monoclinic Y$_{2}$Te$_{4}$O$_{11}$ (C2/c) / r²SCAN / number of electrons in occupied 2p states per O atom: 5.0 / centroid of the occupied O 2p PDOS (E$_{VBM}$ = 0): -2.62 eV
trigonal barium magnesium vanadium fluoride (BaMgVF$_{6}$) (P$\bar{3}$1c) / r2SCAN+U / number of electrons in occupied 5p states per Ba atom: 5.9 / centroid of the occupied Ba 5p PDOS (E$_{VBM}$ = 0): -13.22 eV / number of electrons in occupied 3d states per V atom: 3.4 / centroid of the occupied V 3d PDOS (E$_{VBM}$ = 0): -0.77 eV / number of electrons in occupied 2p states per F atom: 5.7 / centroid of the occupied F 2p PDOS (E$_{VBM}$ = 0): -6.17 eV
orthorhombic scandium silver oxide (Sc$_{3}$AgO) (Cmcm) / r²SCAN / number of electrons in occupied 3d states per Sc atom: 1.8 / centre of gravity of the occupied Sc 3d states with respect to the Fermi energy: -1.65 eV / number of electrons in occupied 4d states per Ag atom: 9.7 / centre of gravity of the occupied Ag 4d states with respect to the Fermi energy: -5.36 eV / number of electrons in occupied 2p states per O atom: 5.0 / centre of gravity of the occupied O 2p states with respect to the Fermi energy: -6.40 eV
trigonal scandium titanium tin carbide (Sc$_{3}$TiSn$_{2}$C$_{2}$) (P3m1) / r²SCAN / number of electrons in occupied 3d states per Sc atom: 1.8 / number of electrons in occupied 3d states per Ti atom: 2.8 / centre of gravity of the occupied Ti 3d states with respect to the Fermi energy: -2.26 eV / number of electrons in occupied 5s states per Sn atom: 1.5 / centre of gravity of the occupied Sn 5s states with respect to the Fermi energy: -7.24 eV / number of electrons in occupied 5p states per Sn atom: 2.9
orthorhombic BaBiO$_{2}$Cl (Cmcm) / r²SCAN / number of electrons in occupied 2p states per O atom: 5.1 / centroid of the occupied O 2p PDOS (E$_{VBM}$ = 0): -1.90 eV / number of electrons in occupied 3p states per Cl atom: 5.8 / centroid of the occupied Cl 3p PDOS (E$_{VBM}$ = 0): -2.19 eV
triclinic Ni$_{3}$Mn$_{2}$W(PO$_{4}$)$_{6}$ (P1) / r2SCAN+U / number of electrons in occupied 3p states per P atom: 1.0 / centroid of the occupied P 3p PDOS (E$_{VBM}$ = 0): -5.45 eV / number of electrons in occupied 2p states per O atom: 5.0 / centroid of the occupied O 2p PDOS (E$_{VBM}$ = 0): -3.47 eV
cubic Ti-Fe-Sn compound TiFe$_{4}$Sn (F$\bar{4}$3m) / r²SCAN / number of electrons in occupied 3d states per Ti atom: 3.0 / centre of gravity of the occupied Ti 3d states with respect to the Fermi energy: -1.85 eV / number of electrons in occupied 3d states per Fe atom: 6.8 / centre of gravity of the occupied Fe 3d states with respect to the Fermi energy: -2.47 eV / number of electrons in occupied 5s states per Sn atom: 1.4 / centre of gravity of the occupied Sn 5s states with respect to the Fermi energy: -8.65 eV
monoclinic La-Pt-In compound La$_{4}$Pt$_{2}$In$_{5}$ (P2/m) / r²SCAN / number of electrons in occupied 5d states per La atom: 2.1 / centre of gravity of the occupied La 5d states with respect to the Fermi energy: -2.38 eV / number of electrons in occupied 4f states per La atom: 0.2 / centre of gravity of the occupied La 4f states with respect to the Fermi energy: -1.80 eV / number of electrons in occupied 5d states per Pt atom: 8.9 / centre of gravity of the occupied Pt 5d states with respect to the Fermi energy: -3.45 eV
monoclinic Cu-Au-Ga compound Cu$_{4}$Au$_{3}$Ga$_{2}$ (C2/m) / r²SCAN / number of electrons in occupied 3d states per Cu atom: 9.8 / centre of gravity of the occupied Cu 3d states with respect to the Fermi energy: -2.96 eV / number of electrons in occupied 5d states per Au atom: 9.7 / centre of gravity of the occupied Au 5d states with respect to the Fermi energy: -5.24 eV / number of electrons in occupied 4s states per Ga atom: 1.3 / centre of gravity of the occupied Ga 4s states with respect to the Fermi energy: -7.22 eV
orthorhombic cesium rubidium phosphide (CsRbP$_{3}$) (Fmmm) / r2SCAN+rVV10 / number of electrons in occupied 5p states per Cs atom: 6.0 / centroid of the occupied Cs 5p PDOS (E$_{VBM}$ = 0): -9.68 eV / number of electrons in occupied 4p states per Rb atom: 6.0 / centroid of the occupied Rb 4p PDOS (E$_{VBM}$ = 0): -11.86 eV / number of electrons in occupied 3p states per P atom: 3.8 / centroid of the occupied P 3p PDOS (E$_{VBM}$ = 0): -3.46 eV
rhombohedral strontium cerium nitride (SrCeN$_{2}$) (R$\bar{3}$m) / r²SCAN / number of electrons in occupied 5d states per Ce atom: 1.9 / centroid of the occupied Ce 5d PDOS (E$_{VBM}$ = 0): -1.83 eV / number of electrons in occupied 4f states per Ce atom: 0.9 / centroid of the occupied Ce 4f PDOS (E$_{VBM}$ = 0): -0.68 eV / number of electrons in occupied 2p states per N atom: 4.2 / centroid of the occupied N 2p PDOS (E$_{VBM}$ = 0): -1.13 eV
Ba2CaAuO6 (Fm-3m) / r²SCAN / number of electrons in occupied 5p states per Ba atom: 5.9 / centre of gravity of the occupied Ba 5p states with respect to the Fermi energy: -10.56 eV / number of electrons in occupied 5d states per Au atom: 7.9 / centre of gravity of the occupied Au 5d states with respect to the Fermi energy: -5.76 eV / number of electrons in occupied 2p states per O atom: 5.1 / centre of gravity of the occupied O 2p states with respect to the Fermi energy: -1.61 eV
hexagonal sodium zinc sulfide (Na$_{6}$ZnS$_{4}$) (P6$_{3}$mc) / r²SCAN / number of electrons in occupied 3d states per Zn atom: 10 / centroid of the occupied Zn 3d PDOS (E$_{VBM}$ = 0): -5.65 eV / number of electrons in occupied 3p states per S atom: 5.4 / centroid of the occupied S 3p PDOS (E$_{VBM}$ = 0): -1.20 eV
orthorhombic palladium silicide (Pd$_{6}$Si) (Cmcm) / r²SCAN / number of electrons in occupied 4d states per Pd atom: 9.3 / centre of gravity of the occupied Pd 4d states with respect to the Fermi energy: -2.66 eV / number of electrons in occupied 3p states per Si atom: 2.5 / centre of gravity of the occupied Si 3p states with respect to the Fermi energy: -4.82 eV
tetragonal Ag-Zn-In compound AgZnIn (P4/nmm) / r²SCAN / number of electrons in occupied 5p states per In atom: 2.2 / centre of gravity of the occupied In 5p states with respect to the Fermi energy: -3.46 eV
Ba4CeMn3O12 (R-3m) / r2SCAN+U / number of electrons in occupied 3d states per Mn atom: 4.8 / centroid of the occupied Mn 3d PDOS (E$_{VBM}$ = 0): -3.49 eV / number of electrons in occupied 2p states per O atom: 5.0 / centroid of the occupied O 2p PDOS (E$_{VBM}$ = 0): -1.96 eV
tetragonal La-Ni-Cu compound LaNi$_{4}$Cu$_{8}$ (I4/mmm) / r²SCAN / number of electrons in occupied 3d states per Cu atom: 9.7 / centre of gravity of the occupied Cu 3d states with respect to the Fermi energy: -3.05 eV
tetragonal Y-Pd-Zn-Al compound Y$_{2}$PdZn$_{3}$Al$_{4}$ (P$\bar{4}$m2) / r²SCAN / number of electrons in occupied 3p states per Al atom: 2.7 / centre of gravity of the occupied Al 3p states with respect to the Fermi energy: -3.02 eV
orthorhombic Ti$_{3}$CoIr$_{2}$GaAl$_{2}$ (Amm2) / r²SCAN / number of electrons in occupied 3d states per Ti atom: 2.8 / centre of gravity of the occupied Ti 3d states with respect to the Fermi energy: -2.16 eV / number of electrons in occupied 3d states per Co atom: 8.0 / centre of gravity of the occupied Co 3d states with respect to the Fermi energy: -1.79 eV / number of electrons in occupied 5d states per Ir atom: 8.0 / centre of gravity of the occupied Ir 5d states with respect to the Fermi energy: -3.32 eV
orthorhombic magnesium antimonide (Mg$_{5}$Sb$_{4}$) (Cmce) / r²SCAN / number of electrons in occupied 5s states per Sb atom: 1.8 / centre of gravity of the occupied Sb 5s states with respect to the Fermi energy: -9.50 eV / number of electrons in occupied 5p states per Sb atom: 4.6 / centre of gravity of the occupied Sb 5p states with respect to the Fermi energy: -2.80 eV
tetragonal Zn-In-Ga compound ZnInGa$_{3}$ (I4mm) / r²SCAN / number of electrons in occupied 4s states per Ga atom: 1.2 / centre of gravity of the occupied Ga 4s states with respect to the Fermi energy: -6.07 eV / number of electrons in occupied 4p states per Ga atom: 2.2 / centre of gravity of the occupied Ga 4p states with respect to the Fermi energy: -3.95 eV
TbCo6Ge6 (No. 191) / r²SCAN / number of electrons in occupied 4p states per Ge atom: 2.9 / centre of gravity of the occupied Ge 4p states with respect to the Fermi energy: -4.14 eV
monoclinic rubidium plutonium titanium selenide (Rb$_{3}$Pu$_{2}$TiSe$_{6}$) (C2/m) / r2SCAN+rVV10 / number of electrons in occupied 4p states per Rb atom: 6.0 / centroid of the occupied Rb 4p PDOS (E$_{VBM}$ = 0): -11.88 eV / number of electrons in occupied 6d states per Pu atom: 2.0 / number of electrons in occupied 5f states per Pu atom: 5.3 / centroid of the occupied Pu 5f PDOS (E$_{VBM}$ = 0): -0.95 eV / number of electrons in occupied 3d states per Ti atom: 2.6
tetragonal Y-Pd-In compound Y$_{3}$Pd$_{12}$In (P4/mmm) / r²SCAN / number of electrons in occupied 5p states per In atom: 1.8 / centre of gravity of the occupied In 5p states with respect to the Fermi energy: -3.67 eV